crystal	symmetry	functional	electronic DOS at the Fermi energy [per eV per atom]
CaPd4Zn2In	R-3m	DFT (r2SCAN)	0.42